{"formula": "hexagonal HgWN2 (mercury tungsten nitride)", "sg": "P6_3/mmc, hexagonal", "xc": "PET-OMAD-S (machine-learned potential)", "unit-cell volume [Å³]": 105.6, "number of formula units Z": 2, "volume per atom [Å³]": 13.20}
{"formula": "orthorhombic Mo3CrC3 (molybdenum chromium carbide)", "sg": "Pmmn, orthorhombic", "xc": "DFT-r2SCAN", "unit-cell volume [Å³]": 149.5, "number of atoms in the cell": 14}
{"formula": "tetragonal Zr5RuFe4 intermetallic", "sg": "P4/mmm, tetragonal", "xc": "DFT-PBEsol", "unit-cell volume [Å³]": 156.3, "number of atoms in the cell": 10}
{"formula": "Ti2CSn MAX phase", "xc": "DFT-PBE", "unit-cell volume [Å³]": 120.6, "number of atoms in the cell": 8, "volume per atom [Å³]": 15.07}
{"formula": "NbSiBr8", "sg": "C2/m", "xc": "r²SCAN+rVV10", "unit-cell volume (Z = 4) [Å³]": 1364}
{"formula": "PtPdGeSi", "sg": "Pm", "xc": "DFT-PBEsol", "unit-cell volume [Å³]": 122.9, "number of formula units Z": 2, "volume per atom [Å³]": 15.37}
{"formula": "orthorhombic V6Cr2Mo3In intermetallic", "sg": "Immm, orthorhombic", "xc": "r²SCAN+rVV10", "unit-cell volume (Z = 2) [Å³]": 333.6}
{"formula": "triclinic C6H9N15O4", "sg": "P-1, triclinic", "xc": "r²SCAN+rVV10", "unit-cell volume [Å³]": 624.2, "number of formula units Z": 2, "volume per atom [Å³]": 9.180}